Calculated properties

half-Heusler HoAuPb by r2SCAN -> density 12.26 g/cm³, energy above competing phases -84 meV/atom, states at Fermi level 0.03 per eV per atom
Mn2Co2NiSn [P-3m1] by PBE -> density 8.50 g/cm³, cohesive energy 4.35 eV/atom, states at Fermi level 0.28 per eV per atom
KAsP₂O₈ [C2/m] by r2SCAN -> density 3.24 g/cm³, cohesive energy 4.82 eV/atom
K₂CaVCl₆ [P2₁/c] by PBE -> density 2.37 g/cm³, energy above competing phases 18 meV/atom, cohesive energy 3.66 eV/atom
MgSO₄ [I4̄] by r2SCAN -> density 1.95 g/cm³, cohesive energy 4.73 eV/atom [lab value: MgSO4 (orthorhombic): density = 2.908 g/cm³ (calculated from X-ray cell); MgSO4 (phase not stated): cohesive energy = 4.6779 eV per atom (298.15 K, atomisation enthalpy at 298 K)]
MgCuGe [P4/nmm] by r2SCAN -> density 5.45 g/cm³, energy above competing phases 7 meV/atom, cohesive energy 3.35 eV/atom, states at Fermi level 0.28 per eV per atom
LiCa3NbN4 [I41/a] by r2SCAN -> density 3.08 g/cm³, energy above competing phases 67 meV/atom, cohesive energy 4.89 eV/atom
CdZn(SeCN)₄ [I4̄] by r2SCAN -> density 3.21 g/cm³, energy above competing phases 347 meV/atom, cohesive energy 4.33 eV/atom [lab value: density = 3.338 g/cm³ (tetragonal, single crystal, X-ray density)]
LaNi2As2 [P4/nmm] by r2SCAN -> density 7.92 g/cm³, cohesive energy 4.72 eV/atom, states at Fermi level 0.38 per eV per atom
TiNb₂Mo [Immm] by r2SCAN -> density 8.02 g/cm³, energy above competing phases 16 meV/atom, cohesive energy 5.85 eV/atom, states at Fermi level 1.09 per eV per atom
TiCoB [P6̄2m] by r2SCAN -> density 6.44 g/cm³, energy above competing phases 17 meV/atom, cohesive energy 5.88 eV/atom, states at Fermi level 0.27 per eV per atom
CsMo₂OBr₅ [P4/mmm] by r²SCAN+U+rVV10 -> density 4.64 g/cm³, energy above competing phases 268 meV/atom
Rb7Ni2F11 [I4/mmm] by r²SCAN+U -> density 4.22 g/cm³, energy above competing phases 11 meV/atom
SrMg₂Rh₂ [I4/mmm] by r2SCAN -> density 5.41 g/cm³, cohesive energy 3.53 eV/atom, states at Fermi level 0.36 per eV per atom
AgCr₂O₇ [Cmcm] by r²SCAN+U -> density 3.12 g/cm³, energy above competing phases 54 meV/atom
LuRhIn [Pnma] by r2SCAN -> density 10.73 g/cm³, energy above competing phases 7 meV/atom, cohesive energy 4.87 eV/atom, states at Fermi level 0.43 per eV per atom
LiPd6ZnIn4 [P-3m1] by r2SCAN -> density 9.90 g/cm³, energy above competing phases 8 meV/atom, cohesive energy 3.69 eV/atom, states at Fermi level 0.34 per eV per atom
MnP₂O₅F₂ [C2] by r²SCAN+U -> density 2.45 g/cm³, energy above competing phases -2 meV/atom
SrHgSn₂O₆ [R32] by r2SCAN -> density 7.97 g/cm³, cohesive energy 4.41 eV/atom
Ba3WO6 [P21/c] by r2SCAN -> density 6.77 g/cm³, energy above competing phases 27 meV/atom, cohesive energy 6.03 eV/atom
Ag₃Ir(CN)₆ [Cm] by r2SCAN -> density 3.31 g/cm³, energy above competing phases 354 meV/atom, cohesive energy 5.29 eV/atom
AgBI₄ [I4̄] by r2SCAN -> density 4.68 g/cm³, cohesive energy 2.51 eV/atom
Heusler Ru₂MnGa by r2SCAN -> density 10.25 g/cm³, cohesive energy 5.00 eV/atom, states at Fermi level 0.433 per eV per atom
Ca9P [P-3m1] by r2SCAN -> density 1.58 g/cm³, energy above competing phases 40 meV/atom, cohesive energy 2.51 eV/atom, states at Fermi level 0.49 per eV per atom